First-principles data

- Ga₂MgBr₂Cl₆ (P3̄): r²SCAN+rVV10 shifted to the HSE06 gap real part of the refractive index at 589 nm with the electric field perpendicular to c 1.67, c-axis refractive index at 589 nm 1.73
- Li2PuCl6 (P42/mnm): r²SCAN shifted to the HSE06 gap real part of the refractive index at 589 nm with the electric field perpendicular to c 1.87, c-axis refractive index at 589 nm 1.91
- PdMg₂F₈ (C2/m): r²SCAN shifted to the HSE06 gap refractive index at 589 nm normal to the ab plane 1.62, refractive index n along [010] at λ = 589 nm 1.68, refractive index n along [100] at λ = 589 nm 1.70
- Na6Hf2O7 (P-1): r²SCAN shifted to the HSE06 gap principal refractive index at 589 nm (31° from b) 1.75, refractive index for 589 nm light polarised at an angle of 10° to the a-axis 1.79, 589 nm refractive index for polarization 38° off the c-axis 1.80
- PuNaCsO₃ (P2₁/m): r²SCAN shifted to the HSE06 gap refractive index for 589 nm light polarised at an angle of 28° to the a-axis 1.77, 589 nm refractive index for polarization 48° off the c-axis 1.97, refractive index n along [010] at λ = 589 nm 2.02
- Cu3TaTe2S2 (Cmm2): r²SCAN shifted to the HSE06 gap refractive index n along [100] at λ = 589 nm 3.27, refractive index n along [010] at λ = 589 nm 2.97, c-axis refractive index at 589 nm 3.02
- GaZnON (Pca2₁): r²SCAN shifted to the HSE06 gap refractive index n along [100] at λ = 589 nm 2.18, refractive index n along [010] at λ = 589 nm 2.16, c-axis refractive index at 589 nm 2.20
- SnGe₆Se₈ (R3̄): r²SCAN+rVV10 shifted to the HSE06 gap real part of the refractive index at 589 nm with the electric field perpendicular to c 4.93, c-axis refractive index at 589 nm 3.46
- C₄H₈MgN₂O₈S (P1̄): r²SCAN+rVV10 shifted to the HSE06 gap principal refractive index at 589 nm (40° from b) 1.55, refractive index n along [100] at λ = 589 nm 1.70, 589 nm refractive index for polarization 14° off the c-axis 1.82
- BaO₃ (Aea2): r²SCAN shifted to the HSE06 gap refractive index n along [100] at λ = 589 nm 1.70, refractive index n along [010] at λ = 589 nm 1.80, c-axis refractive index at 589 nm 1.70
- V₂U₃Li₂O₁₅ (I4₁/amd): r²SCAN shifted to the HSE06 gap+SOC real part of the refractive index at 589 nm with the electric field perpendicular to c 1.96, c-axis refractive index at 589 nm 2.06
- Bi₄SrS₇ (Cm): r²SCAN+rVV10 shifted to the HSE06 gap 589 nm refractive index for polarization 50° off the c-axis 3.46, refractive index for 589 nm light polarised at an angle of 37° to the a-axis 3.71, refractive index n along [010] at λ = 589 nm 3.84
- BaMnV2O8 (P-3): r²SCAN+U shifted to the HSE06 gap real part of the refractive index at 589 nm with the electric field perpendicular to c 2.23, c-axis refractive index at 589 nm 2.21
- MnCsGe₂Br₈ (P1̄): r²SCAN+U+rVV10 shifted to the HSE06 gap principal refractive index at 589 nm (axis close to the bc-plane normal) 1.81, principal refractive index at 589 nm (44° from b) 1.93, 589 nm refractive index for polarization 45° off the c-axis 2.05
- BiAc₂K₃S₆ (C2/m): r²SCAN+rVV10 shifted to the HSE06 gap refractive index at 589 nm normal to the ab plane 2.29, refractive index n along [100] at λ = 589 nm 2.45, refractive index n along [010] at λ = 589 nm 2.45
- Sb₂S₃O₁₂ (P2₁/c): r²SCAN shifted to the HSE06 gap refractive index for 589 nm light polarised at an angle of 62° to the a-axis 1.85, refractive index n along [010] at λ = 589 nm 1.85, 589 nm refractive index for polarization 26° off the c-axis 1.86